DFT results

Within r2SCAN+rVV10, Ag5AsSe4Cl2 (Amm2) is found to have a mean Ag Bader volume of 20.7 Å3, a mean As Bader volume of 17.9 Å3, a mean Se Bader volume of 27.4 Å3 and a mean Cl Bader volume of 25.4 Å3.
Within DFT-r2SCAN, Sc6Mg5Sb (No. 65) is found to have a mean Sc Bader volume of 17.4 Å3, a mean Mg Bader volume of 24.3 Å3 and a mean Sb Bader volume of 43.1 Å3.
Zr2TiN3 (No. 71) was studied in DFT-r2SCAN, where its mean Zr Bader volume equals 11.0 Å3, its mean Ti Bader volume equals 8.6 Å3 and its mean N Bader volume equals 12.3 Å3.
Within DFT-r2SCAN, Cd3(BO3)(PO4) (No. 33) is found to have a mean Cd Bader volume of 14.6 Å3, a mean B Bader volume of 1.7 Å3, a mean P Bader volume of 2.8 Å3 and a mean O Bader volume of 14.5 Å3.
Within DFT-r2SCAN, ZnGaAl2 (No. 123) is found to have a mean Zn Bader volume of 16.4 Å3, a mean Ga Bader volume of 19.4 Å3 and a mean Al Bader volume of 13.8 Å3.
Within r2SCAN+rVV10, C4H8ClF2NO2 (No. 14) is found to have a mean C Bader volume of 6.4 Å3, a mean H Bader volume of 3.8 Å3, a mean O Bader volume of 16.0 Å3, a mean N Bader volume of 12.3 Å3, a mean Cl Bader volume of 34.6 Å3 and a mean F Bader volume of 13.4 Å3.
C14H14CdN4O4 (No. 45) was studied in r2SCAN+rVV10, where its mean Cd Bader volume equals 15.6 Å3, its mean C Bader volume equals 9.9 Å3, its mean O Bader volume equals 14.5 Å3, its mean N Bader volume equals 15.4 Å3 and its mean H Bader volume equals 5.2 Å3.
Within r2SCAN+rVV10, TlRuBrCl6 (No. 1) is found to have a mean Tl Bader volume of 31.3 Å3, a mean Ru Bader volume of 12.4 Å3, a mean Br Bader volume of 29.8 Å3 and a mean Cl Bader volume of 29.1 Å3.
Sr2Zn4InGe3 (No. 115) was studied in DFT-r2SCAN, where its mean Sr Bader volume equals 19.2 Å3, its mean Zn Bader volume equals 17.6 Å3, its mean In Bader volume equals 24.5 Å3 and its mean Ge Bader volume equals 25.5 Å3.
Within DFT-r2SCAN, NaLiCO3 (No. 174) is found to have a mean Na Bader volume of 8.5 Å3, a mean Li Bader volume of 3.1 Å3, a mean C Bader volume of 3.2 Å3 and a mean O Bader volume of 16.6 Å3.
Within r2SCAN+U, Mg3FeO6 (No. 148) is found to have a mean Mg Bader volume of 4.7 Å3, a mean Fe Bader volume of 6.1 Å3 and a mean O Bader volume of 13.7 Å3.
C15 UMn2 was studied in DFT-r2SCAN, where its mean U Bader volume equals 21.4 Å3 and its mean Mn Bader volume equals 13.7 Å3.
Within DFT-r2SCAN, LiIO2F2 (No. 63) is found to have a mean Li Bader volume of 3.4 Å3, a mean I Bader volume of 14.8 Å3, a mean O Bader volume of 15.7 Å3 and a mean F Bader volume of 15.0 Å3.
Within r2SCAN+rVV10, Rb3P2Br9 (No. 164) is found to have a mean Rb Bader volume of 28.5 Å3, a mean P Bader volume of 14.1 Å3 and a mean Br Bader volume of 35.3 Å3.
ZrPd4Zn2Ga (P4/mmm) was studied in DFT-r2SCAN, where its mean Zr Bader volume equals 12.8 Å3, its mean Pd Bader volume equals 18.0 Å3, its mean Zn Bader volume equals 12.3 Å3 and its mean Ga Bader volume equals 12.5 Å3.
MnBrCl (No. 12) was studied in r2SCAN+U+rVV10, where its mean Mn Bader volume equals 11.7 Å3, its mean Br Bader volume equals 34.0 Å3 and its mean Cl Bader volume equals 29.1 Å3.